Computed values

[a learned potential] Li2Mg(CO3)2 (P-1), pair: Li Mg: energy cost of the most favorable two-atom site exchange (ML potential) = 1.06 eV, ΔE of the lowest-energy competing ordering in a small cell (machine-learning potential) = 75 meV/atom